formula, symmetry, functional, optimally tuned short-range exact-exchange fraction [%], quadratic spread of the Wannier function used to tune the functional [Å²]
bismuth disulfide, C2/m, an optimally tuned hybrid (PBE-based), 21.1, 3.20
Ga2Si2O7, P21/c, an optimally tuned hybrid (PBE-based), 34.1, 0.87
Ba3ZnO4, R-3c, an optimally tuned hybrid (PBE-based), 22.9, 1.82
Tl8Sn8SbP7S32, P1, an optimally tuned hybrid (PBE-based), 23.3, 2.33